Simulation summary

Task: estimate the r²SCAN result for MgRuF₆ in R3̄, rhombohedral.
Answer: single-axis rms displacement u_rms (Mg, 0 K) 0.052 Å, single-axis rms displacement u_rms (Ru, 0 K) 0.034 Å and single-axis rms displacement u_rms (F, 0 K) 0.064 Å